Formula, Symmetry, Case, Functional, Electronic heat capacity coefficient [mJ/(mol K²)], experiment
Ru₂GaAl, P4/mmm, -, PBEsol+DMFT, 9.624, -
Nb₂Al₃, P4/m, -, PBEsol+DMFT, 8.220, -
MgVBr6, R-3, -, PBEsol+DMFT, 74.656, -
MoAlB₄, Immm, -, PBEsol+DMFT, 4.926, -
VTaC2, C2/m, -, PBEsol+DMFT, 5.100, -
YCuO₃, R-3c, "(0001) in-plane biaxial strain of +1.6%, no out-of-plane cell relaxation", PBEsol+DMFT, 4.495, -
TiGe2, I4/mmm, -, PBEsol+DMFT, 7.365, -
LaRuAl₃, Pm-3m, -, PBEsol+DMFT, 2.640, -
B20 MnSi, P2₁3, +0.5% [001] uniaxial strain, PBEsol+DMFT, 11.074, "unstrained MnSi (B20, P213): Sommerfeld coefficient = 36.8 mJ/(mol K²) (polycrystal, zero field, 2-18 K fit including magnetic spin-wave term, relaxation calorimetry)"
LaPdGaSi, Cmcm, -, PBEsol+DMFT, 4.820, -
BaMnCoP₂, I-4m2, -, PBEsol+DMFT, 9.435, -
MgZrCo, Cmcm, external pressure of 3 GPa, PBEsol+DMFT, 5.142, -